We ran r2SCAN on the (111) surface of Zr2Al5Sn in P4/mmm and found that its surface formation energy is 1.4 J m⁻².
When NiLa4N (001) in Cmc21 is calculated with r2SCAN, the surface formation energy is 0.7 J m⁻².
When SnAgY (0001) in P63mc is calculated with r2SCAN, the surface formation energy is 1.4 J m⁻².
We ran PBE on AuKGe (10-12) in P63/mmc and found that its surface formation energy is 0.3 J m⁻².
We ran r²SCAN+rVV10 on RhTc (10-11) in P-6m2 and found that its surface formation energy is 3.3 J m⁻².
We ran r2SCAN on Ag11Sb (10-11) in P-3m1 and found that its surface formation energy is 0.8 J m⁻².
We ran MACE-MPA-0 (machine-learned potential) on ThBaTe4 (110) in C2/m (t_film = 17.1 Å) and found that its surface formation energy is 0.4 J m⁻².
When TaON (101) in P21 is calculated with r2SCAN, the surface formation energy is 1.6 J m⁻².
When ordered LiCl0.5Br0.5 (110) in P4/mmm (t_film = 16.0 Å) is calculated with MACE-MPA-0 (machine-learned potential), the surface formation energy is 0.1 J m⁻².
We ran r2SCAN on Al2CaSi2 (0001) in P-3m1 and found that its surface formation energy is 0.9 J m⁻².
When the (110) surface of Th2Ni in I4/mcm (no spin) is calculated with PBE, the surface formation energy is 1.4 J m⁻².
We ran PET-MAD-S 1.6 (machine-learned potential) on CaI2 (001) in Pnnm (t_film = 11.4 Å) and found that its surface formation energy is 0.3 J m⁻².
We ran r2SCAN on the (100) surface of RaNiSi in Cmce (no spin) and found that its surface formation energy is 0.4 J m⁻².
We ran r²SCAN+rVV10 on Be3SrO4 (10-10) in P-62c and found that its surface formation energy is 1.4 J m⁻².
We ran r2SCAN on Rh9Sc3Ba2 (001) in P4/mmm (another cut of the same face) and found that its surface formation energy is 0.9 J m⁻².
When the (100) surface of Ba2ZnAsN in P4/mmm is calculated with r²SCAN+rVV10, the surface formation energy is 0.6 J m⁻².
When Zr5Hg2N4 (0001) in R-3m is calculated with r2SCAN, the surface formation energy is 0.8 J m⁻².
We ran r2SCAN on AuScGe (10-12) in P63mc (another cut of the same face) and found that its surface formation energy is 1.3 J m⁻².
We ran r2SCAN on the (111) surface of LiRhIn2 in Fm-3m (another cut) and found that its surface formation energy is 0.9 J m⁻².
When SnFeMn2 (100) in Ama2 (t_film = 6.3 Å) is calculated with LDA (remark: doubtful: it includes the strain energy of another functional's geometry), the surface formation energy is 2.4 J m⁻².
We ran PW91 on the (001) surface of NiH in Fm-3m (5.6 Å film) (remark: doubtful: it includes the strain energy of another functional's geometry) and found that its surface formation energy is 1.2 J m⁻².
We ran r2SCAN on PtRuLa2 (111) in Pm-3m and found that its surface formation energy is 0.9 J m⁻².
We ran MEAM (force field) on Pd3Ti2 (001) in Cmcm (t_film = 9.3 Å) and found that its surface formation energy is 2.1 J m⁻².
We ran PBE on L21 InCu2La (110) and found that its surface formation energy is 1.0 J m⁻².
When AlPtLi2 (110) in F-43m is calculated with PBE, the surface formation energy is 1.0 J m⁻².
When Al2Ru (10-10) in P-3m1 (t_film = 14.8 Å) is calculated with PBEsol, the surface formation energy is 1.8 J m⁻².
When CoLaSi3 (110) in I4mm (NSP calculation) is calculated with r2SCAN, the surface formation energy is 1.4 J m⁻².
When the (11-20) surface of GaAl3N3P in P3m1 (8.3 Å film) is calculated with PET-OMAD-S (machine-learned potential), the surface formation energy is 1.1 J m⁻².
When ordered Ga0.5Al0.5P (11-20) in R3m (t_film = 7.7 Å) is calculated with PET-MAD-S 1.6 (machine-learned potential), the surface formation energy is 0.9 J m⁻².